Calculated properties

compound, symmetry, system, functional, result, experiment
ScCr3S6, R-3, -, r²SCAN+rVV10, crystal density 3.61 g/cm^3; cohesive energy per atom 4.72 eV atom⁻¹, -
double perovskite WFeSr₂O₆, -, -, r²SCAN+U, crystal density 6.69 g/cm^3, -
SrKSbO₃, R3m, -, r²SCAN+rVV10, crystal density 4.16 g/cm^3; cohesive energy per atom 4.48 eV atom⁻¹, -
VMgSrN₃, C2/c, -, r²SCAN, crystal density 4.57 g/cm^3; E_compound − E_competing phases 87 meV per atom; cohesive energy per atom 4.93 eV atom⁻¹, -
PdBa₂H, Fd-3m, -, r²SCAN, crystal density 5.22 g/cm^3; E_compound − E_competing phases 92 meV per atom; cohesive energy per atom 3.09 eV atom⁻¹; DOS at the Fermi level 0.66 per eV per atom, -
Ta₂CCl₂, R-3m, -, r²SCAN+rVV10, crystal density 9.45 g/cm^3; E_compound − E_competing phases 145 meV per atom; cohesive energy per atom 6.47 eV atom⁻¹; DOS at the Fermi level 0.26 per eV per atom, -
LuY2O3Cl3, P4/nmm, -, r²SCAN+D4, crystal density 5.69 g/cm^3, -
HgNa₂GeSe₄, I-4, -, r²SCAN+rVV10, crystal density 4.71 g/cm^3; E_compound − E_competing phases 36 meV per atom; cohesive energy per atom 2.93 eV atom⁻¹, -
ScFeZnO₄, R3m, -, r²SCAN+U+rVV10, crystal density 4.79 g/cm^3; E_compound − E_competing phases 31 meV per atom, -
V2O(PO4), Fddd, -, PBE, crystal density 3.89 g/cm^3; E_compound − E_competing phases 33 meV per atom; cohesive energy per atom 5.89 eV atom⁻¹; DOS at the Fermi level 0.72 per eV per atom, -
Cs₂SCl₄, P4/mmm, -, PBE, crystal density 2.65 g/cm^3; E_compound − E_competing phases 35 meV per atom; cohesive energy per atom 2.69 eV atom⁻¹, -
CrK₂Cl₆, I4/mmm, -, r²SCAN+U, crystal density 2.49 g/cm^3; E_compound − E_competing phases 52 meV per atom; DOS at the Fermi level 0.21 per eV per atom, -
Ta₂ZrC₂, R-3m, -, PBEsol, crystal density 11.96 g/cm^3; DOS at the Fermi level 0.20 per eV per atom, -
Th₃C₁₆, C2, spin-unpolarized, r²SCAN+rVV10, crystal density 6.76 g/cm^3; cohesive energy per atom 7.63 eV atom⁻¹; DOS at the Fermi level 0.276 per eV per atom, -
HgTe, I4₁/amd, -, r²SCAN+D4, crystal density 9.20 g/cm^3; E_compound − E_competing phases 265 meV per atom; DOS at the Fermi level 0.56 per eV per atom, HgTe (F-43m): density 8.17 g/cm³
Hg₂SiF₆, R3m, -, r²SCAN, crystal density 5.25 g/cm^3; E_compound − E_competing phases 63 meV per atom; cohesive energy per atom 3.66 eV atom⁻¹, -
PtK₂F₆, P-3m1, -, r²SCAN, crystal density 4.88 g/cm^3; cohesive energy per atom 3.79 eV atom⁻¹, -
InNiZr, P-62m, -, r²SCAN+rVV10, crystal density 8.39 g/cm^3; E_compound − E_competing phases 10 meV per atom; cohesive energy per atom 5.01 eV atom⁻¹; DOS at the Fermi level 0.32 per eV per atom, -
Ni₂Hf₂P, Cmcm, -, r²SCAN, crystal density 11.05 g/cm^3; E_compound − E_competing phases 116 meV per atom; cohesive energy per atom 5.89 eV atom⁻¹; DOS at the Fermi level 0.66 per eV per atom, -
AlRh, P6₃/mmc, -, PBEsol, crystal density 7.828 g/cm^3; average nearest-neighbour interatomic distance 2.559 Å; length of lattice vector a 2.848 Å; c-axis length 7.843 Å; average Rh-site bond length (12 nearest neighbors) 2.704 Å, AlRh (Pm-3m): density 8.1 g/cm³ (X-ray)
CaIBr, I4/m, -, PBE, crystal density 3.17 g/cm^3; E_compound − E_competing phases 11 meV per atom; cohesive energy per atom 3.38 eV atom⁻¹, -
Fe₇O₉, C2/m, -, r²SCAN+U, crystal density 5.57 g/cm^3; E_compound − E_competing phases 75 meV per atom, -
NbTaGe, P3m1, -, PBEsol, crystal density 10.80 g/cm^3; average nearest-neighbour interatomic distance 2.621 Å; length of lattice vector a 3.305 Å; c-axis length 5.629 Å; average Ge-site bond length (6 nearest neighbors) 2.623 Å, -
SCl₄, P2₁/m, -, r²SCAN+D4, crystal density 2.14 g/cm^3; E_compound − E_competing phases 28 meV per atom, -